Computed values

Task: estimate the r2SCAN with HSE06 band edges result for carbon incorporated on the arsenic sublattice (C_As) in pyrite-type platinum diarsenide (at the chemical potential limit most favorable to the defect).
Answer: formation energy with Fermi level at valence band top (charge 0) 3.70 eV and formation energy with Fermi level at valence band top (charge -1) 3.71 eV

Q: What does AMSET without the carriers' screening of phonons (r2SCAN's bands fitted to HSE06's, with spin-orbit coupling) give for Pb2SeS (R-3m)?
A: The share of polar phonons in the pure crystal's scattering of holes at 900 K is 97 %, the ratio of the best axis's peak power factor with holes at 900 K by AMSET to the worst axis's at that doping is 1.0, the peak power factor with holes at 900 K by AMSET along the best axis is 19.7 μW/(cm K²), the conductivity with 10¹⁹ holes per cm³ at 900 K by AMSET is 125 S/cm and the mobility with 10¹⁹ holes per cm³ at 900 K by AMSET is 62 cm²/(V s).

Q: What does DFT (r2SCAN) give for orthorhombic Al4In9La11 (#65)?
A: The states at the Fermi level per eV per atom of its element (La 5d) is 0.72, the states at the Fermi level per eV per atom of its element (La 4f) is 0.079, the states at the Fermi level per eV per atom of its element (In 5s) is 0.038, the states at the Fermi level per eV per atom of its element (In 5p) is 0.26 and the states at the Fermi level per eV per atom of its element (Al 3p) is 0.34.

Q: What does r2SCAN+rVV10 give for a (102) slab of tetragonal Mn3Cr2 (#139)?
A: The surface energy is 2.22 J/m².